Calculated properties

Cs3Pb2PaTe6 [C2/m] by r2SCAN+rVV10 → energy above hull 0.0 meV/atom, cohesive energy 3.57 eV/atom, density 6.09 g/cm³, formation energy with spin-orbit coupling -1.007 eV/atom
C3H9AlCl2OSi [P21/c] by r2SCAN+rVV10 → energy above hull 16 meV/atom, cohesive energy 4.20 eV/atom, density 1.44 g/cm³
Cs4ScPu3S8 [R-3m] by r2SCAN+rVV10 → energy above hull 9 meV/atom, cohesive energy 4.65 eV/atom, density 5.61 g/cm³, formation energy with spin-orbit coupling -1.950 eV/atom
Rb4PuO5 [I4/m] by r2SCAN meta-GGA → energy above hull 2 meV/atom, cohesive energy 4.18 eV/atom, density 4.74 g/cm³
C10H13N5O4 [P2_1] by r2SCAN+rVV10 → energy above hull 232 meV/atom, cohesive energy 4.75 eV/atom, density 1.56 g/cm³
RbBiHgCl6 [P-31c] by r2SCAN+rVV10 → energy above hull 42 meV/atom, cohesive energy 2.67 eV/atom, density 4.01 g/cm³, formation energy with spin-orbit coupling -1.283 eV/atom
BaAg2RuBr8 [P-1] by r2SCAN+rVV10 → energy above hull 43 meV/atom, cohesive energy 3.15 eV/atom, density 5.31 g/cm³
CuZnGe2O6 [C2/c] by r2SCAN meta-GGA → energy above hull 54 meV/atom, cohesive energy 4.55 eV/atom, density 5.52 g/cm³
Cs5AsSe4Cl2 [Amm2] by r2SCAN+rVV10 → energy above hull 81 meV/atom, cohesive energy 3.09 eV/atom, density 3.78 g/cm³
Ba2ZnSb2 [Cmc2_1] by r2SCAN+rVV10 → energy above hull 61 meV/atom, cohesive energy 3.36 eV/atom, density 5.39 g/cm³, formation energy with spin-orbit coupling -1.016 eV/atom
Ga7AlSb8 [F-43m] by r2SCAN+rVV10 → energy above hull 1 meV/atom, cohesive energy 3.17 eV/atom, density 5.42 g/cm³, formation energy with spin-orbit coupling -0.208 eV/atom
AgCoCl4 [P2/c] by r2SCAN+U+rVV10 → energy above hull 16 meV/atom, density 3.83 g/cm³
Fr3Mn2Br7 [I4/mmm] by r2SCAN+U+rVV10 → energy above hull 20 meV/atom, density 5.30 g/cm³, formation energy with spin-orbit coupling -1.661 eV/atom
Ra2SrCl6 [Immm] by r2SCAN+rVV10 → energy above hull 28 meV/atom, cohesive energy 4.39 eV/atom, density 4.27 g/cm³, formation energy with spin-orbit coupling -2.929 eV/atom
neptunium(IV) chloride [C2/m] by r2SCAN+rVV10 → energy above hull 9 meV/atom, cohesive energy 4.21 eV/atom, density 4.71 g/cm³, formation energy with spin-orbit coupling -2.171 eV/atom [experiment: NpCl4 (ThCl4 type, I41/amd): formation enthalpy -238 kcal/mol (298 K); NpCl4 (ThCl4 type, body-centred tetragonal, I41/amd): density 4.92 g/cm³ (X-ray density, X-ray diffraction)]
C14H12InN5O8 [Aea2] by r2SCAN+rVV10 → energy above hull 241 meV/atom, cohesive energy 5.06 eV/atom, density 1.96 g/cm³